Computed values

With DFT (r2SCAN), we obtain for AgScSe2 (No. 164) (carriers: holes, per-atom: 0.05) a r2SCAN Tc for p-type doping of 0.05 holes per atom of 0.1 K, an anisotropic Tc at a doping of 0.05 holes per atom (r2SCAN) of 0.1 K, a λ (r2SCAN, 0.05 holes/atom) of 0.34 and a logarithmic average phonon frequency ω_log at 0.05 holes per atom in r2SCAN of 7.8 meV.